DFT results

Calculations on the (111) surface of PdPtHg2 (Cmcm) with r²SCAN yield a surface energy σ of 0.80 J m-2.
With r2SCAN with HSE06 band edges, we obtain for a missing Ge atom in orthorhombic BaGe₂O₅ (barium digermanate) (Cmce) (frac. coords [0, -0.0, 0.36], Wyckoff symbol 8f) a (−1/−2) CTL above the VBM of 2.40 eV, a (−1/−2) CTL below the CBM of 1.51 eV, a (−2/−3) CTL above the VBM of 2.56 eV, a (−2/−3) CTL below the CBM of 1.35 eV, a (−3/−4) CTL above the VBM of 3.13 eV and a (−3/−4) CTL below the CBM of 0.78 eV.
With r2SCAN+rVV10 shifted to the HSE06 gap, we obtain for hexagonal cesium praseodymium sulfide (CsPrS₂) (P6₃/mmc) a refractive index in the long-wavelength limit of 2.18, an optical dielectric constant of 4.73, a refractive index n (λ = 589 nm) of 2.28, a birefringence in the long-wavelength limit of 0.074, a 589 nm birefringence of 0.092 and a reciprocal dispersive power of 14.
Calculations on rhombohedral B₃Be₃F₄LiO₉Sr₃ (R3m) (at 300 kelvin) with r²SCAN yield a cubic force at classical thermal amplitudes (% of harmonic) of 14, a percentage contribution of four-phonon processes to the scattering of heat-carrying phonons of 20 and a wave-like tunneling share of κ_L in percent of 22.
When CuAlSnS4 (spinel, Fd-3m) is measured, the density is 4.171 g/cm³ (X-ray density). Calculations on orthorhombic copper aluminum tin sulfide (CuAlSnS₄) (Imma) with r²SCAN yield a G of 44.6 GPa, a Young's modulus (Y) of 114 GPa, a transverse contraction ratio of 0.28, a ρ of 4.22 g/cm^3, a K of 87.3 GPa and a universal anisotropy index A^U of 0.80.
Calculations on a-Bi₂O₃-Nb₂O₅ (42 mol% Nb₂O₅, balance Bi₂O₃) with r2SCAN+rVV10 (remark: a learned potential made the glass) yield an electronic dielectric constant of 4.95 and a total static dielectric constant of 32.6.
Calculations on a neutral Al-on-Cu antisite in V2CuAl (P4/mmm) (32-atom cell, from the pure elements) with GGA-PBEsol yield a defect formation enthalpy ΔH_f of -0.35 eV.
With r²SCAN, we obtain for orthorhombic strontium yttrium sulfide (SrY₂S₄) (Pnma) (at 600 kelvin) a median speed of heat-carrying phonons along the highest-κ direction of 2.0 km s⁻¹ and a κ-weighted median phonon lifetime for transport along the most conductive direction of 2.4 ps.
Calculations on orthorhombic vanadium cadmium oxide (V₄CdO₁₀) (Amm2) with r²SCAN yield a magnetic moment per atom of 0.13 μB per atom.
Calculations on rhombohedral tantalum gallium carbide (Ta₂GaC) (R3̄m) with RPA@r2SCAN yield an enthalpy of formation of -0.50 eV per atom.
Calculations on rhombohedral bismuth tin selenide (Bi₂Sn₃Se₆) (R3̄m) with HSE06 yield a calculated min. direct gap of 0.43 eV, a calculated band gap with SOC of 0.05 eV and a calculated spin-orbit-corrected direct band-gap energy of 0.20 eV.
With PBEsol+DMFT, we obtain for tetragonal Co₂LiSbSe₄ (I4̄2m) (-1% biaxial strain parallel to (001)) a largest persistent d-electron local moment in the paramagnet of 1.201 μB, a largest instantaneous d-electron local moment of 1.762 μB and a quasi-particle mass in units of the bare band mass of 2.839.
Calculations on VWIr3 (P-1) with r²SCAN yield a DOS at E_F with SOC of 0.75 per eV per atom and a cohesive energy with SOC of 6.65 eV per atom.
Calculations on tetragonal Nb-V-Mo compound NbVMo (I4mm) with r²SCAN (remark: metallic, and in good metals electrons carry most of the heat) yield a Pugh ratio (K/G) of 6.04, a speed of longitudinal sound waves of 5.44 km s⁻¹, a v_t of 2.00 km s⁻¹, an average sound velocity of 2.27 km s⁻¹, a Debye temperature T_D of 271 K and a minimum lattice contribution to the thermal conductivity of 0.84 W/m-K.
With r2SCAN and r2SCAN+rVV10, we obtain for monoclinic BaPTe₃ (P2₁/c) an ω_LO,max of 380 1/cm.
Calculations on Ba9Sb3N2 (P-3m1) with r2SCAN+rVV10 yield an electric field gradient (EFG) V_zz at nitrogen nuclei of 0.31 ×10²¹ V/m², an EFG asymmetry parameter η at the N site of 0.00, an absolute value of the nuclear quadrupole coupling constant of nitrogen of 0.154 MHz and a N NQR frequency ν_NQR (highest line) of 0.116 MHz.